DFT results

At the r²SCAN level, rhombohedral Sr3ErRhO6 in #167 (remark: 4f moments left out) shows a total magnetic moment per formula unit of 0.00 μB.